Formula; Space group; System; Method; Remark; Result
Rh₃Np; Pm3̄m, no. 221; -; r²SCAN; -; "electric field gradient (EFG) Vzz at rhodium nuclei -7.63 ×10²¹ V/m²; (Vxx − Vyy)/Vzz at the Rh site 0.00"
Fe₂NbTi; P4/mmm, no. 123; -; r²SCAN; -; "Ti magnetic moment -0.84 μB; Nb magnetic moment -0.55 μB; Fe magnetic moment 1.83 μB"
InNb₃; Cmmm, no. 65; -; optB86b-vdW; -; "average DOS within approximately ±0.2 eV of the Fermi level 1.008 states/eV per atom; mean carrier speed at the Fermi energy 4.190 10⁵ m/s"
MoTaZn₂O₆; P2₁/m, no. 11; -; r2SCAN+U and HSE06; -; "strongest IR peak position 593 1/cm; intensity of the strongest IR band 1094 km/mol; sum of IR intensities 10489 km/mol; ωLO,max 746 1/cm"
Y3Ag4SnS8; R-3m; 119Sn Mössbauer spectrum; r²SCAN; -; "Sn IS vs. CaSnO₃ or SnO₂ 2.76 mm/s; quadrupole splitting ΔEQ of Sn -0.06 mm/s; electric field gradient (EFG) Vzz at tin nuclei 0.73 ×10²¹ V/m²; (Vxx − Vyy)/Vzz at the Sn site 0.00"
Ga₃Sr₃Ge₂SbO₁₄; P321, no. 150; -; r2SCAN shifted to the HSE06 gap; -; "energy at which direct absorption first reaches 1 per micrometre 5.27 eV; theoretical absorption onset relative to the band gap 0.22 eV; energy at which direct absorption first reaches 10 per micrometre 5.86 eV; absorption coefficient at 589 nm from direct transitions 0.00 per μm; ideal PCE at 0.5 μm absorber thickness (direct transitions only) 0.0 %"
CaAg2In; P63/mmc; -; r²SCAN; -; volume 22.7 Å³ per atom
glassy ITO (Sn:In = 72:28); -; -; r2SCAN+rVV10; a learned potential made the glass; "isochoric specific heat capacity from harmonic phonons at 100 K 0.156 J/g·K; isochoric specific heat capacity from harmonic phonons at 150 K 0.232 J/g·K; isochoric specific heat capacity from harmonic phonons at 200 K 0.292 J/g·K; isochoric specific heat capacity from harmonic phonons at 250 K 0.336 J/g·K; isochoric specific heat capacity from harmonic phonons at 300 K 0.369 J/g·K; isochoric specific heat capacity from harmonic phonons at 400 K 0.410 J/g·K"
SrPd8Zn4; I4/mmm; -; r²SCAN; -; "dNN(Pd–Zn) 2.58 Å; dNN(Sr–Pd) 3.05 Å"
Gd₂CI; P6₃/mmc, no. 194; -; r²SCAN; -; "mean Gd Bader volume 18.7 Å3; mean C Bader volume 20.4 Å3; mean I Bader volume 36.7 Å3"
MgRhZn4; F-43m; -; r²SCAN; -; "unscreened Drude plasma energy 4.97 eV; lowest plasmon energy 14.18 eV; solar absorptance αs (opaque) 45 %; visible light transmission (VLT) through a 10 nm film 19 %; average interband dielectric loss factor ε″ over the 800–2500 nm band 24"
Ba₂MnV₂O₉H; P2₁/m, no. 11; -; r2SCAN with spin–orbit coupling; -; spin-only saturation magnetization μ₀M_s 0.23 T
delafossite CuRhO2; R-3m; Cu vacancy, in the growth that favours it most; r2SCAN with HSE06 band edges; further charges may be stable; defect formation energy E^f for a mid-gap Fermi level 0.59 eV
Rh2S2IBr; Cm; -; r2SCAN+rVV10; -; theoretical min. direct gap (incl. SOC) 0.70 eV
Cu₂BaGeS₄; P3₁21, no. 152; -; r²SCAN; -; "n (E ⊥ c) 2.654; refractive index for polarisation parallel to the c-axis 2.649"
ZnₓMg₁₋ₓS (x = 0.375)/ZnS interface, strained to ZnS (001); -; -; HSE06 with spin–orbit coupling; -; "conduction-band edge of ZnS above that of Zn₀.₃₇₅Mg₀.₆₂₅S -0.0827 eV; valence-band edge of Zn₀.₃₇₅Mg₀.₆₂₅S above that of ZnS -0.521 eV; theoretical Eg(Zn₀.₃₇₅Mg₀.₆₂₅S) 3.99 eV; theoretical Eg(ZnS) 3.39 eV"
ordered In₀.₉₃₇₅Ga₀.₀₆₂₅N; P4̄2m, no. 111; -; r2SCAN+rVV10; -; magnetic moment per atom 0.00 μ_B/atom
ZrCoAl; Pnma; -; r²SCAN; -; "CIE L* 80; a* 1; CIE b* 3; CIELAB chroma C* 3"
Fe-1212 (FeCu₂YSr₂O₇); Ima2, no. 46; -; r2SCAN with spin–orbit coupling; -; "orbital magnetic moment of copper with spins along c 0.020 μB; orbital magnetic moment of iron with spins along c 0.013 μB; Cu orbital magnetic moment (spin quantization axis along b) 0.020 μB; Fe orbital magnetic moment (spin quantization axis along b) 0.012 μB"
Fdd2 PtF4(010) on C2/c SrGa4O7(100); -; -; r2SCAN+rVV10 with HSE06 band edges; -; "valence-band edge of PtF₄ above that of SrGa₄O₇ -0.707 eV; conduction-band edge of PtF₄ above that of SrGa₄O₇ -1.78 eV"
Zn₁₆PtSc₂; R3m, no. 160; -; r²SCAN; -; "interband contribution to ε2 at 3 eV 21; interband contribution to ε2 at 5 eV 6.2"
glassy silicon magnesium boron aluminum oxide (Mg/(Si+Mg+B+Al) = 0.18, B/(Si+Mg+B+Al) = 0.08, Al/(Si+Mg+B+Al) = 0.07); -; -; r²SCAN; a learned potential made the glass; low-frequency dielectric constant 4.739
CoMnB₃; Cmcm, no. 63; -; r²SCAN; -; "electric field gradient (EFG) Vzz at manganese nuclei 1.93 ×10²¹ V/m²; (Vxx − Vyy)/Vzz at the Mn site 0.19; absolute value of the nuclear quadrupole coupling constant of manganese 15.4 MHz; highest-frequency Mn NQR line 4.59 MHz; electric field gradient (EFG) Vzz at cobalt nuclei 1.12 ×10²¹ V/m²; (Vxx − Vyy)/Vzz at the Co site 0.89"
MgSb2S4; C2/m; at 300 K; r2SCAN+rVV10; -; "median mean free path of heat-carrying phonons 25 nm; median heat-carrier speed 2.2 km/s; median lifetime of heat-carrying phonons 11 ps"
Fe(110) (Im3̄m) on top of CsS(011) (Immm); -; -; r2SCAN+rVV10; this method failed a lab check: work of separation; interfacial work of separation 1.47 J m⁻²
SrLaSbTe; R3m; C on Sb's site; r2SCAN+rVV10 with HSE06 band edges; further charges may be stable; "zero-phonon line for electron capture in charge state 0 0.76 eV; Franck–Condon relaxation energy on electron trapping by the 0 charge state 0.31 eV; mean phonon energy Eph for capture of an electron by the 0 charge state 22 meV; Huang–Rhys factor S (lower bound, electron capture, q = 0) 14.0; classical electron capture barrier for charge state 0 0.17 eV; PL band maximum ħω_max for radiative capture of a CBM electron in charge state 0 0.45 eV"
InPd₂W; P4/mmm, no. 123; -; GGA-PBEsol; -; minimum optical phonon frequency ω_min at the Γ point (imaginary modes negative) 85.85 1/cm
GaBO₃; R3̄c, no. 167; -; r²SCAN; -; E_form -1.42 eV atom⁻¹
Mn₂BaO₃; Immm, no. 71; -; r²SCAN; -; T_MFA 393 K
zircon-type ScAsO₄; -; conduction electrons; HSE06 with spin–orbit coupling; -; "Seebeck coefficient (1e+18 cm⁻³ doping, 900 K) -583 uV/K; Seebeck coefficient (1e+19 cm⁻³ doping, 900 K) -387 uV/K; Seebeck coefficient (1e+20 cm⁻³ doping, 900 K) -209 uV/K; Seebeck coefficient (1e+21 cm⁻³ doping, 900 K) -104 uV/K"
Ru₅NbTi₄; P4/mmm, no. 123; -; r²SCAN; -; "free-carrier plasma frequency 3.85 eV; RMS Fermi velocity 4.94 ×10⁵ m/s; figure of merit ρ0λ 17.9 ×10⁻¹⁶ Ω m²; smallest intraband plasma frequency 2.85 eV; Drude plasma energy (maximum over directions) 4.26 eV; ρλ product along the best axis 14.9 ×10⁻¹⁶ Ω m²"
SnAlAu₄Li₂; R3̄m, no. 166; -; r²SCAN; -; "hyperbolic window width 0.00 eV; average interband dielectric loss factor ε″ over the 800–2500 nm band 39"